compound	space group	functional	magnitude of the valence-band spin splitting [meV]	valence-band spin-splitting coefficient α [eV Å]	energy separation of the spin-split conduction bands [meV]	spin-splitting strength α in the conduction band [eV Å]
ZrNF	P2₁/c	r2SCAN + spin-orbit coupling	0.00	0.00	0.00	0.00
PbRa₃S₄	Pmmm	r2SCAN + spin-orbit coupling	0.00	0.00	0.00	0.00
Ag2CdSnS4	Pmn21	r2SCAN + spin-orbit coupling	0.00	0.06	0.00	0.08
Na3Li2Br3Cl2	I4/mmm	r2SCAN + spin-orbit coupling	0.00	0.00	0.00	0.00
PaYCa₂O₆	R3	r2SCAN + spin-orbit coupling	19	0.26	25	0.11
HfAgTlS₃	P2₁/m	r2SCAN + spin-orbit coupling	0.00	0.00	0.00	0.00
BaCaC₂O₆	P2₁/m	r2SCAN + spin-orbit coupling	0.00	0.00	0.00	0.00
C₁₈H₁₂N₆NiS₄	P-1	r2SCAN + spin-orbit coupling	0.00	0.00	0.00	0.00